First-principles data

crystal, symmetry, functional, remark, result
Li2CaNpF8, C2, r2SCAN+U, -, total magnetic moment 3.0 μB/formula unit
Li2IrFeO4, R-3m, PBE, "doubtful: the run may have ended in a false, metastable or unconverged electronic or spin state; another spin order may be lower", magnetic moment 2.03 μB per formula unit
CoIr2, P-3m1, optB86b-vdW, other calculations of this phase find no net moment, total magnetization 1.54 μB per formula unit
Co3Pt4Ni2, C2/m, PBEsol, -, total spin moment 8.20 μB per formula unit